compound; space group; functional; remark; result
K₂NaCrF₆; P4/mmm, tetragonal; r2SCAN+U; -; "unit cell volume (10 atoms) 140.8 Å³; volume per atom 14.08 Å³"
YCu₃O₆; P31m, trigonal; r²SCAN; -; volume of the conventional unit cell (Z = 3) 318.9 Å³
NbMo3S8; P-6m2; GFN1-xTB (tight binding); doubtful: it relaxed to a cell whose proportions differ from the given one's by over 8%; unit-cell volume (12 atoms) 208.6 Å³
ordered AlSe₀.₇₅S₀.₂₅; P3m1, trigonal; LDA; -; "unit-cell volume (8 atoms) 184.6 Å³; volume per atom 23.08 Å³"
Ti₅Sn₂; C2/m, monoclinic; r²SCAN; -; volume of the conventional unit cell (14 atoms) 255.5 Å³
GdHf2Al2; P42/mnm; PBE+U; -; volume of the conventional unit cell (Z = 4) 432.0 Å³
HfIn₂Sn; I4̄m2, tetragonal; OFR2; -; unit cell volume (Z = 2) 175.4 Å³
tantalum mononitride; P6₃/mmc, hexagonal; PET-OMat-S (machine-learned potential); -; unit-cell volume (Z = 4) 87.43 Å³
Ca₃Ga₂As₄; C2/c, monoclinic; r²SCAN; -; volume of the unit cell (36 atoms) 873.9 Å³
indium monotelluride; P6₃/mmc, hexagonal; MACE-MPA-0 (machine-learned potential); -; "volume of the unit cell 126.6 Å³; number of formula units Z 2; volume per atom 31.64 Å³"
PtCu₃; Pm3̄m, cubic; r2SCAN+rVV10; -; "unit cell volume 49.36 Å³; number of formula units Z 1"
Heusler Rh₂MnGe; Fm3̄m, cubic; optB88-vdW; -; cell volume V (16 atoms) 222.9 Å³